{"formula": "Ca2LaPt2PdSn3", "sg": "Amm2", "xc": "DFT-PBEsol", "unit cell volume [Å³]": 398.1, "number of formula units Z": 2}
{"formula": "HfAg2", "sg": "P4/nmm", "xc": "optB88-vdW", "unit cell volume [Å³]": 114.7, "number of formula units Z": 2}
{"formula": "wurtzite-stannite Cu2HgGeS4", "xc": "SevenNet-l3i5 (machine-learned potential)", "cell volume V (16 atoms) [Å³]": 327.7}
{"formula": "MgCuIn4S8", "sg": "F-43m", "xc": "PET-MAD-S 1.6 (machine-learned potential)", "volume of the unit cell (Z = 4) [Å³]": 1217, "volume per atom [Å³]": 21.74}
{"formula": "K2Li2HfS4", "sg": "C2/m", "xc": "DFT-PBEsol", "unit cell volume [Å³]": 373.6, "number of atoms in the cell": 18}
{"formula": "Na2HgSiSe4", "sg": "I-42m", "xc": "DFT-r2SCAN", "cell volume (Z = 2) [Å³]": 387.9}
{"formula": "CsLiZnF4", "sg": "P4/mmm", "xc": "rVV10", "unit cell volume [Å³]": 115.1, "number of atoms in the cell": 7, "volume per atom [Å³]": 16.44}
{"formula": "YRu2Sb2", "sg": "I4/mmm", "xc": "revTPSS", "unit cell volume [Å³]": 205.9, "number of formula units Z": 2}
{"formula": "Mn3Cr5Fe3Si5", "sg": "R3m", "xc": "DFT-r2SCAN", "remark": "doubtful", "unit cell volume (hexagonal axes) [Å³]": 567.9, "number of atoms in the cell": 48}
{"formula": "Ti8Ni2AgPd", "sg": "I4/mmm", "xc": "r2SCAN+rVV10", "unit cell volume (Z = 2) [Å³]": 368.5, "volume per atom [Å³]": 15.35}
{"formula": "ordered Cs0.5K1.5Se", "sg": "P-3m1", "xc": "DFT-r2SCAN", "unit-cell volume (12 atoms) [Å³]": 493.2}
{"formula": "HfTiNiSi3", "sg": "Amm2", "xc": "vdW-DF3-opt2", "cell volume (12 atoms) [Å³]": 178.2}
{"formula": "Mg3ZnSTeSe2", "sg": "Amm2", "xc": "DFT-r2SCAN", "cell volume [Å³]": 417.7, "number of formula units Z": 2}
{"formula": "Y4FeGa12", "sg": "Im-3m", "xc": "DFT-PBE", "cell volume (Z = 2) [Å³]": 637.8, "volume per atom [Å³]": 18.76}
{"formula": "NaAuO2", "sg": "Cmcm", "xc": "r2SCAN+rVV10", "unit cell volume [Å³]": 226.7, "number of formula units Z": 4}
{"formula": "PdSeS", "sg": "P3m1", "xc": "r2SCAN+D3(BJ)", "unit cell volume [Å³]": 55.18, "number of atoms in the cell": 3}
{"formula": "CsAu3Si", "sg": "C2/m", "xc": "DFT-r2SCAN", "cell volume V [Å³]": 534.4, "number of formula units Z": 4}
{"formula": "CdZnTeSe", "sg": "I212121", "xc": "MACE-MPA-0 (machine-learned potential)", "unit cell volume (16 atoms) [Å³]": 475.9}
{"formula": "TaMoN", "sg": "P4/nmm", "xc": "DFT-r2SCAN", "cell volume V [Å³]": 74.35, "number of atoms in the cell": 6}
{"formula": "CuCrTiS4", "sg": "P2", "xc": "DFT-r2SCAN", "unit cell volume [Å³]": 242.1, "number of atoms in the cell": 14, "volume per atom [Å³]": 17.29}
{"formula": "Sc2S2Te", "sg": "Immm", "xc": "DFT-PBEsol", "volume of the conventional unit cell [Å³]": 241.8, "number of atoms in the cell": 10}
{"formula": "InAlS3", "sg": "P6_1", "xc": "r2SCAN+rVV10", "volume of the unit cell [Å³]": 696.6, "number of atoms in the cell": 30}
{"formula": "PtCoO2", "sg": "R-3m", "xc": "PET-MAD-S 1.6 (machine-learned potential)", "unit cell volume (hexagonal axes) [Å³]": 122.3, "number of formula units Z": 3}
{"formula": "fcc Ir", "sg": "Fm-3m", "xc": "DFT-PBEsol", "unit-cell volume [Å³]": 56.37, "number of atoms in the cell": 4}
{"formula": "NaTl", "sg": "Cmcm", "xc": "r2SCAN+rVV10", "conventional cell volume (Z = 8) [Å³]": 455.5}
{"formula": "Gd3In5O12", "sg": "Ia-3d", "xc": "DFT-r2SCAN", "volume of the unit cell (160 atoms) [Å³]": 2243, "volume per atom [Å³]": 14.02}
{"formula": "Ca2Ga2O5", "sg": "Fmmm", "xc": "DFT-PBEsol", "unit cell volume (Z = 8) [Å³]": 874.2, "volume per atom [Å³]": 12.14}
{"formula": "L11 PtCo", "sg": "R-3m", "xc": "PET-OMat-S (machine-learned potential)", "conventional cell volume (hexagonal axes, 6 atoms) [Å³]": 81.47}
{"formula": "B2SeS2", "sg": "Cm", "xc": "r2SCAN+rVV10", "conventional cell volume [Å³]": 755.4, "number of formula units Z": 6}
{"formula": "MgHg2ZnTe4", "sg": "Pmm2", "xc": "HSE12", "cell volume V [Å³]": 264.7, "number of formula units Z": 1, "volume per atom [Å³]": 33.09}
{"formula": "PrNi5P2", "sg": "Immm", "xc": "DFT-r2SCAN", "volume of the unit cell [Å³]": 213.3, "number of atoms in the cell": 16}
{"formula": "In4AlGa7P6As6", "sg": "P1", "xc": "PET-OMAD-S+D3(BJ) (machine-learned potential)", "cell volume [Å³]": 538.3, "number of atoms in the cell": 24, "volume per atom [Å³]": 22.43}